TlAg2OsCl8 [P-1] | r²SCAN+rVV10 | hull distance 49 meV/atom | cohesive energy 3.07 eV per atom | calculated density 5.11 g/cc | spin-orbit-corrected formation energy per atom -0.741 eV per atom